DFT results

[SCAN] WGeC₂ (#115): unit-cell volume (4 atoms) = 51.40 Å³
[PET-OMat-S (machine-learned potential)] Ca-Ag-Bi compound CaAgBi (#186): cell volume V = 164.9 Å³, number of formula units Z = 2
[r2SCAN+rVV10] Y3InO (P-1): conventional cell volume = 255.8 Å³, number of atoms in the cell = 10
[GFN1-xTB (tight binding)] ZrV5CN5 (P3m1) (remark: doubtful: it relaxed to a cell whose proportions differ from the given one's by over 8%): cell volume = 109.2 Å³, number of atoms in the cell = 12
[GGA-PBEsol] Mg-Ir-Li compound MgIrLi₂ (#216): unit-cell volume (Z = 4) = 233.7 Å³
[r2SCAN+D4] A-type Lu₂O₃ (#164): conventional cell volume (Z = 1) = 62.96 Å³
[r²SCAN] Sr3NBi (Pm-3m): volume of the unit cell (5 atoms) = 143.1 Å³
[GGA-PBE] PbSrTi2O6 (P4/mmm): cell volume (Z = 1) = 123.8 Å³
[r²SCAN] FeNiP (iron nickel phosphide) (#189): unit cell volume (9 atoms) = 101.2 Å³, volume per atom = 11.25 Å³
[DFT-LDA] GaAl3As2Sb2 (P3m1): volume of the conventional unit cell = 202.1 Å³, number of atoms in the cell = 8
[MACE-MPA-0 (machine-learned potential)] CoAgSn2 (Pmn21): cell volume = 160.5 Å³, number of formula units Z = 2
[PET-OMAD-S (machine-learned potential)] Sr-Au-Ga compound Sr₂Au₃Ga (#25): volume of the conventional unit cell = 146.2 Å³, number of atoms in the cell = 6, volume per atom = 24.37 Å³
[r2SCAN+rVV10] Sr2C6(CO3)Cl2 (Amm2): unit cell volume (28 atoms) = 443.5 Å³, volume per atom = 15.84 Å³
[MACE-MPA-0 (machine-learned potential)] MnP-type CrP (#62): unit cell volume (8 atoms) = 97.77 Å³
[GGA-PBEsol] LaPtAl4Ge2 (R-3m): volume of the unit cell (hexagonal axes) = 483.0 Å³, number of atoms in the cell = 24
[PET-OMAD-S+D3(BJ) (machine-learned potential)] GaTlSSe (#187): cell volume V (8 atoms) = 193.2 Å³